DFT results

formula  space group  method  result
LaInSbN  R3m, #160  r2SCAN  cell volume (hexagonal axes) 303.8 Å³; number of atoms in the cell 12
diiron arsenide  P21/c, #14  r2SCAN  cell volume (Z = 4) 166.4 Å³
barium metatantalate  P4/mmm, #123  GAM  cell volume 130.1 Å³; number of atoms in the cell 9
Li8Sb2O8(O2)  P-1  r2SCAN  cell volume 189.6 Å³; number of atoms in the cell 20